Calculated properties

When TiSe5 (space group Cmcm) (600 K) is calculated with r²SCAN+rVV10, the median phonon group velocity (heat-carrying modes, κ_max direction) is 1.7 km/s and the median relaxation time of heat-carrying phonons along the highest-κ direction is 3.6 ps.
We ran r2SCAN on CeAu2Cd (space group Fm-3m) and found that its reflectivity at 450 nm is 41 %, its reflectivity at 550 nm is 53 %, its reflectivity at 633 nm is 56 % and its reflectivity at 650 nm is 58 %.
We ran r²SCAN+rVV10 on Pb3Te2Cl2 (space group C2/m) and found that its Vzz at the Te nucleus is -8.97 ×10²¹ V/m², its EFG asymmetry parameter η at the Te site is 0.08, its Vzz at the Cl nucleus is 3.79 ×10²¹ V/m², its EFG asymmetry parameter η at the Cl site is 0.30, its magnitude of e²qQ/h at the Cl site is 7.49 MHz and its highest zero-field quadrupole resonance frequency of the Cl nuclei is 3.80 MHz.
We ran r²SCAN+DMFT at 600 K with a fixed double counting, paramagnetic on Ti4C2O (space group C2/m) and found that its DMFT gap in the paramagnetic phase is 0.0 eV, its effective mass enhancement from dynamical mean-field theory is 1.13, its DMFT instantaneous local magnetic moment is 1.526 μB and its local magnetic moment at long times in dynamical mean-field theory is 0.06 μB.
We ran r2SCAN on TiPdCuGa (space group F-43m) and found that its C_abs/V of a small sphere in water (400–700 nm) is 12 μm²/μm³ and its C_abs/V of a small sphere in water (700–1350 nm) is 5.1 μm²/μm³.
When holes in LaH3 (space group Fm-3m) is calculated with HSE06 + spin-orbit coupling, the highest power factor normalised by the relaxation time at 300 K is 2.2 ×10¹⁰ W/(m K² s), the highest power factor normalised by the relaxation time at 600 K is 5.9 ×10¹⁰ W/(m K² s) and the highest power factor normalised by the relaxation time at 900 K is 10 ×10¹⁰ W/(m K² s).
When FrAmTe2 (space group R-3m) is calculated with r²SCAN+rVV10, the unscreened Drude plasma energy is 1.60 eV, the smallest principal Drude plasma energy ħω_p is 0.60 eV, the energy of the lowest plasmon mode is 8.99 eV, the total solar absorptance of an opaque surface is 79 %, the daylight transmission at 10 nm thickness is 72 % and the hyperbolic bandwidth is 0.17 eV.
We ran HSE06 on BiPaSe4 (space group P2/m) and found that its theoretical E_gap is 2.02 eV.
We ran r2SCAN on Ni7AlGe2 (space group I4/mmm) and found that its magnitude of e²qQ/h at the Ge site is 0.538 MHz and its highest zero-field quadrupole resonance frequency of the Ge nuclei is 0.090 MHz.
When Rh8Ir (space group I4/mmm) (pressure: 4 GPa) is calculated with PBEsol, the density of states within about 0.2 eV of the Fermi energy is 1.164 states/eV per atom.
In experiments on Lu2S3 (R-3c), the band gap is 3.18 eV (corundum). When Lu2S3 (space group R-3c) is calculated with HSE06, the theoretical E_gap is 3.49 eV.
We ran r2SCAN on ScGa5As (space group P21/c) and found that its enthalpy of formation is -0.39 eV per atom.
When MgZnSi (space group P42/mmc) (1 + 1 superlattice) is calculated with HSE06, the volume per atom is 19.1 A^3/atom.
When Ag2NiSnF8 (space group P2/m) is calculated with r²SCAN+U, the Vzz at the Ag nucleus is -5.91 ×10²¹ V/m², the EFG asymmetry parameter η at the Ag site is 0.50, the Vzz at the Ni nucleus is -12.2 ×10²¹ V/m², the EFG asymmetry parameter η at the Ni site is 0.03, the magnitude of e²qQ/h at the Ni site is 47.8 MHz and the highest zero-field quadrupole resonance frequency of the Ni nuclei is 23.9 MHz.
We ran r2SCAN on MgZrAu2Ga2 (space group P-6m2) and found that its reflectance dip wavelength is 520 nm and its reflectance at the dip is 43 %.
When Y2Ni3Si5 (space group Ibam) is calculated with r2SCAN, the Y 4d PDOS at EF (states/eV/Y atom) is 0.28, the Ni 3d PDOS at EF (states/eV/Ni atom) is 0.26 and the Si 3p PDOS at EF (states/eV/Si atom) is 0.17.
We ran r²SCAN+rVV10 with HSE06 band edges on a MoC(11-20) (P-6m2)/SnO2(101) (P42/mnm) stack, fit 2 (remark: this method failed a lab check: a barrier's change between two metals on one substrate) and found that its Schottky barrier to the conduction band is -0.206 eV and its Schottky barrier to the valence band is 3.06 eV.
When NaLuP2S6 (space group P-1) is calculated with r2SCAN, the per-atom electron population of the occupied Lu(5d) states is 1.8, the per-atom electron population of the occupied Lu(4f) states is 14, the DOS-weighted average of E − E_VBM over occupied Lu 4f states is -4.19 eV, the per-atom electron population of the occupied P(3p) states is 2.9, the per-atom electron population of the occupied S(3p) states is 4.6 and the DOS-weighted average of E − E_VBM over occupied S 3p states is -2.27 eV.
When SrNiTeO6 (space group P312) is calculated with r²SCAN+U + spin-orbit coupling (remark: The holes are so heavy that they may hop rather than move in bands, which the calculation assumes), the ratio of electrical conductivity to relaxation time at 900 K without doping is 7.8e-05 ×10¹⁸ per Ω m s.
We ran r²SCAN+U on NiCrV4O12 (space group P1) and found that its C45 is -4.4 GPa, its C46 is -4.5 GPa and its C56 is -1.4 GPa.
When the H_i defect in clinobarylite (BaBe2Si2O7) (defect formation energy minimized over growth conditions) is calculated with r²SCAN with HSE06 band edges, the formation energy ΔEf with the Fermi level at the center of the bandgap is 1.73 eV.
When W substituting for Ta in K3ScTa2O9 (space group P-3m1) (16.7% W) is calculated with r2SCAN, the density of states within about 0.4 eV of the Fermi energy is 0.499 states/eV per atom.
We ran r2SCAN on ScTa2Ru2 (space group Cmcm) and found that its enthalpy of formation is -0.48 eV per atom.
When Fe2Ni7 (space group P-31m) is calculated with r2SCAN, the electronic density of states at the Fermi level N(EF) is 0.78 per eV per atom.
When FePdAs6 (space group C2/m) is calculated with r2SCAN, the enthalpy of formation is -0.22 eV per atom.
We ran HSE06 on the (010) facet of CuCr2O6 (space group P-1) (a half layer of Cu termination above O, from the bulk band edges) and found that its surface ionization energy is 7.24 eV.
We ran r2SCAN on BaNiAuSn2 (space group P4/nmm) and found that its electronic density of states at the Fermi level N(EF) is 0.52 per eV per atom.
When the Pb_i defect in rock-salt lead(II) selenide (space group Fm-3m) is calculated with HSE06 (remark: further charges may be stable), the (+2/+1) defect level above the top of the valence band is 0.72 eV, the (+2/+1) defect level below the bottom of the conduction band is 0.00 eV, the (+1/0) defect level above the top of the valence band is 0.72 eV and the (+1/0) defect level below the bottom of the conduction band is 0.00 eV.
When cubic spinel cadmium indate is calculated with HSE06, the clamped-ion dielectric permittivity ε(∞) is 4.01, the refractive index is 2.00, the birefringence Δn is 0.000, the normal-incidence reflectivity from ε∞ is 0.111 and the clamped-ion polarisability is 11.6 Å³ per formula unit.
Experimentally, LaTa3O9 (perovskite) has a band gap of 3.87 eV. When LaTa3O9 (space group C2/m) is calculated with GW (G0W0 from r²SCAN), the quasi-particle pole strength at the valence band top is 0.75, the quasiparticle renormalization factor Z at the CBM is 0.81 and the bandgap calculated with spin–orbit coupling (SOC) is 4.10 eV.
We ran r²SCAN+rVV10 on CsKZnI4 (space group P21/m) and found that its avg. Bader charge (Cs) is 0.84 e, its avg. Bader charge (K) is 0.85 e, its avg. Bader charge (Zn) is 0.79 e and its avg. Bader charge (I) is -0.62 e.
When Hf6WSb2 (space group P-62m) is calculated with r2SCAN, the ε2^inter(3 eV) is 14 and the ε2^inter(5 eV) is 10.